Experiment gives LiI (Fm-3m) a band gap of 6.0 eV. We ran GW (G0W0@PBE) on CsCl-type lithium iodide and found that its calculated VBM–CBM gap is 3.43 eV. In the lab, Re (P63/mmc) at ambient pressure shows a band gap of 0 eV (a metal, no gap). When hcp rhenium (8 GPa) is calculated with LAK, the calculated VBM–CBM gap is 0.00 eV. Measurements on BAs (F-43m) find a band gap of 1.82 eV (zincblende). We ran HSE06@PBE on cubic boron arsenide and found that its calculated VBM–CBM gap is 1.83 eV. When NaBiF4 (P3) is calculated with HSE06, the calculated VBM–CBM gap is 6.38 eV. When AgYSe2 (#156) is calculated with GW (G0W0@PBE), the calculated VBM–CBM gap is 1.40 eV. Experiment gives La3Ga (phase not stated) a band gap of 0 eV (a metal, no gap). We ran r2SCAN+rVV10 on La3Ga (#121) and found that its calculated VBM–CBM gap is 0.00 eV. We ran HSE06 on TlSb3O4I2 (#38) and found that its calculated VBM–CBM gap is 2.10 eV. We ran HSE06 on Cs3RbBr4 (#229) and found that its calculated VBM–CBM gap is 5.51 eV. When InGaS2 (#160) is calculated with r2SCAN+rVV10, the calculated VBM–CBM gap is 1.45 eV. When AlSeCl (#11) is calculated with DD-r2SCANH with spin-orbit coupling, the calculated VBM–CBM gap is 5.29 eV. When antifluorite lithium sulfide (-1.5% (110) biaxial strain) is calculated with HSE06@PBE, the calculated VBM–CBM gap is 4.24 eV. When Cu2ZnB2Se5 (#5) is calculated with HSE06, the calculated VBM–CBM gap is 2.52 eV. We ran HSE06 on Ag2PdCl4 (silver tetrachloropalladate) (#14) and found that its calculated VBM–CBM gap is 2.05 eV. We ran r2SCAN on Mg3Al2N4 (#15) (uniaxial strain ε = +2.4% along [100]) and found that its calculated VBM–CBM gap is 3.42 eV. When WO3 (P21/c) is measured, the band gap is 2.8 eV (n-type). When WO3 (tungsten trioxide) (#140) is calculated with DD-r2SCANH with spin-orbit coupling, the calculated VBM–CBM gap is 1.79 eV. When Sr4PtSe3 (Pm-3m) is calculated with r2SCAN+rVV10, the calculated VBM–CBM gap is 2.81 eV.